Computed values

With r2SCAN+rVV10, we obtain for the tetragonal sodium thiophosphate(001) surface [P-42₁c, #114] a surface energy of 0.44 J/m2.
With r2SCAN, we obtain for the Hf₇ZrO₁₆(-311) surface [P-1, #2] a surface energy of 1.45 J/m2.